Within r²SCAN, Zn2Mn3Cr4SbS8 in P31m is found to have a formation energy of -0.74 eV/atom. La6CoNi2 in P21/c was studied in r²SCAN, where its formation energy equals -0.11 eV/atom. Within HSE06, Y5S7 (yttrium sulfide) in No. 12 (remark: doubtful: it includes the strain energy of another functional's geometry) is found to have a formation energy of -2.34 eV/atom. Nb2MnRh3 in Cmmm was studied in r²SCAN, where its formation energy equals -0.45 eV/atom.